Simulation summary

## crystalline Mo3Rh gate on a-HfO2
r2SCAN with HSE06 band edges results
remark: a learned potential made the glass; doubtful
hole barrier: 3.934 eV

## CuZr gate on a-HfO2
r2SCAN with HSE06 band edges results
remark: a learned potential made the glass; doubtful
hole barrier: 4.306 eV

## GaN/a-La0.9Al0.1O1.5 interface
r2SCAN with hybrid band edges results
remark: a learned potential made the glass
hole barrier: 0.322 eV

## amorphous Ta0.7Ti0.3O2.35 on GaN
r2SCAN with hybrid band edges results
remark: a learned potential made the glass
hole barrier: 1.066 eV

## 4H-SiC/a-Al0.7Zn0.3O1.35 interface
r2SCAN with hybrid band edges results
remark: a learned potential made the glass
hole barrier: 2.87 eV

## Co3Hf gate on a-Al2O3
r2SCAN with HSE06 band edges results
remark: a learned potential made the glass; doubtful
hole barrier: 4.40 eV

## HfPt on amorphous Al2O3
r2SCAN with HSE06 band edges results
remark: a learned potential made the glass; doubtful
hole barrier: 4.421 eV

## GaN/a-Ti0.6Zn0.4O1.6 interface
r2SCAN with hybrid band edges results
remark: a learned potential made the glass
hole barrier: 0.86 eV

## SnS(100) with a Ti5Te4(110) overlayer
r2SCAN+rVV10 with HSE06 band edges results
remark: this method failed a lab check: a barrier's change between two metals on one substrate
hole barrier: 1.10 eV